DFT results

Within r²SCAN, initial state alone, W9Al2Si [P42/mmc] (element: Al) is found to have an average Al 2p3/2 binding energy in the initial-state approximation of 71.44 eV and a range of initial-state Al 2p3/2 binding energies across sites of 0.00 eV.